Simulation summary

Nb3Se2 (space group I4/mmm) by r2SCAN meta-GGA → ⟨v_F²⟩^(1/2) 0.63 ×10⁶ m/s, logarithmic average phonon frequency ω$_{log}$ 17 meV, α²F(ω)/ω-weighted RMS phonon energy 20 meV, product λ⟨ω²⟩ of electron-phonon coupling strength and mean-square phonon energy 160 meV², phonon energy at 50% of the integrated e-ph coupling strength λ 18 meV, maximum phonon energy 35 meV
CsCl-type LuHg (space group Pm-3m) by PBEsol+SOC → ⟨v_F²⟩^(1/2) 0.60 ×10⁶ m/s, logarithmic average phonon frequency ω$_{log}$ 7.2 meV, α²F(ω)/ω-weighted RMS phonon energy 8.5 meV, product λ⟨ω²⟩ of electron-phonon coupling strength and mean-square phonon energy 34 meV², phonon energy at 50% of the integrated e-ph coupling strength λ 6.7 meV, maximum phonon energy 15 meV
omega-Hf by r2SCAN meta-GGA → ⟨v_F²⟩^(1/2) 0.41 ×10⁶ m/s, logarithmic average phonon frequency ω$_{log}$ 12 meV, α²F(ω)/ω-weighted RMS phonon energy 13 meV, product λ⟨ω²⟩ of electron-phonon coupling strength and mean-square phonon energy 62 meV², phonon energy at 50% of the integrated e-ph coupling strength λ 12 meV, maximum phonon energy 20 meV
SrPt$_{2}$Si (space group P6$_{2}$22) by r2SCAN meta-GGA → ⟨v_F²⟩^(1/2) 0.38 ×10⁶ m/s, logarithmic average phonon frequency ω$_{log}$ 12 meV, α²F(ω)/ω-weighted RMS phonon energy 21 meV, product λ⟨ω²⟩ of electron-phonon coupling strength and mean-square phonon energy 190 meV², phonon energy at 50% of the integrated e-ph coupling strength λ 11 meV, maximum phonon energy 58 meV